DFT results

LiGaAl$_{2}$As$_{2}$Se$_{2}$ in No. 115, light: 520, lifetime: 1, gap: HSE06, bands: semilocal
functional: AMSET (on r2SCAN's bands)
electron mobility in the cell: 435.6 cm2/V·s
hole mobility μ$_{p}$ in the solar cell: 58.7 cm2/V·s